We ran r2SCAN on quaternary Heusler MnCoNiSn (space group F-43m) and found that its G-modulus is 78.2 GPa, its Young modulus is 201 GPa, its Poisson's ratio σ is 0.28, its volumetric mass density is 8.79 g/cc, its bulk modulus (K) is 154 GPa and its universal anisotropy index A^U is 0.90.

When FeMn2LuSr2O9 (space group P-3c1) is calculated with r2SCAN+U, the maximum phonon frequency ω_max at the Gamma point (no NAC) is 712 1/cm.

When the interface of Si on Si0.75Ge0.25(001) is calculated with HSE06 (remark: the alloy is an ordered stand-in), the ΔE_v (Si relative to Si0.75Ge0.25) is -0.09 eV and the ΔE_c (Si relative to Si0.75Ge0.25) is -0.06 eV.

We ran HSE06 on PdAgCsF6 (space group P312) and found that its calculated minimum direct energy gap is 3.01 eV and its calculated electronic band gap E_g with SOC included is 2.89 eV.

When GeIrSe (space group P2_1) is calculated with r2SCAN, the specific heat c_v at 298 K is 0.202 J/(g K).

We ran PBEsol on CoSrO6I (space group P312) (at the lattice parameters of SrRhO6I) and found that its minimum optical phonon frequency ω_min at the Γ point (imaginary modes negative) is 112.0 1/cm.

We ran PBEsol on Sn3Pd2RhY3(10-10) (space group P-62m) (19.5 Å thick) and found that its surface energy γ is 1.46 J/m^2.

When SnMgSr(100) (space group Pnma) (top layer Sr, then Mg) is calculated with r2SCAN, the outward shift δz of outer Sr atoms with respect to mid-slab is -0.23 Å.